First-principles data

* BiSbF₈ (space group P2₁/m): r2SCAN+rVV10 modulus of rigidity 15.7 GPa, modulus of elasticity in tension 41.4 GPa, Poisson ratio 0.32, density ρ 5.61 g cm⁻³, bulk modulus (K) 36.5 GPa, elastic anisotropy index Aᵁ 0.47
* LiNpBe₂H₈ (space group P3̄m1): r2SCAN energy above the convex hull 12 meV per atom, E_coh per atom 3.02 eV atom⁻¹, density ρ 3.88 g cm⁻³, ΔEf with SOC -0.318 eV atom⁻¹
* germanium telluride (112̄0) [R3m] grown on carbon(110) [Fd3̄m]: r2SCAN+rVV10 with HSE06 band edges valence-band edge of GeTe above that of C 1.48 eV, conduction-band edge of GeTe above that of C -3.12 eV
* V4Cr (space group R-3m): r2SCAN lattice constant a 4.161 Å, lattice parameter c 12.83 Å, density ρ 6.621 g cm⁻³, mean nearest-neighbor separation 2.507 Å, smallest first-neighbour distance of vanadium 2.489 Å, first-shell V bond distance (max.) 2.931 Å